Calculated properties

* NiHf6N4 (space group #63): r2SCAN, harmonic ω_max (r2SCAN) 528 cm^-1, DFT (r2SCAN) frequency of the lowest-lying period-doubling lattice mode (imaginary taken as negative) 30 cm^-1, upper-to-lower edge frequency ratio of the lowest phonon band gap (r2SCAN, 1 if no gap) 2.01, r2SCAN harmonic volumetric specific heat at 298 K 2.61 MJ/(m³·K)
* γ-molybdenum monocarbide: r2SCAN, harmonic ω_max (r2SCAN) 721 cm^-1, DFT (r2SCAN) frequency of the lowest-lying period-doubling lattice mode (imaginary taken as negative) 218 cm^-1, upper-to-lower edge frequency ratio of the lowest phonon band gap (r2SCAN, 1 if no gap) 1.31, r2SCAN harmonic volumetric specific heat at 298 K 2.768 MJ/(m³·K)